DFT results

Calculations on Li₃Cl₂At (Imm2, no. 44) (+2.4% biaxial strain in (001), no Poisson relaxation) with DFT-PBEsol yield a strain energy per atom of 4.029 meV per atom and an average in-plane stress (tensile positive) of 1.048 GPa.
Calculations on CsLiGeF₆ (P312, no. 149) (biaxially strained by -1.5% in the (0001) plane) with optB88-vdW yield a strain energy per atom of 1.401 meV per atom and an average in-plane stress (tensile positive) of -0.893 GPa.